1. Y8Ge3Te5 [R-3m]: r2SCAN+rVV10 permittivity at 633 nm (ε1) 6.5, permittivity at 633 nm (ε2) 11
2. In3Pd2La [P6/mmm]: r2SCAN meta-GGA permittivity at 633 nm (ε1) -7.6, permittivity at 633 nm (ε2) 12
3. PdSc6S4 [Cmcm]: r2SCAN meta-GGA permittivity at 633 nm (ε1) -5.2, permittivity at 633 nm (ε2) 10
4. OsCuSr2O6 [I4/m]: r2SCAN+U permittivity at 633 nm (ε1) 7.2, permittivity at 633 nm (ε2) 0.62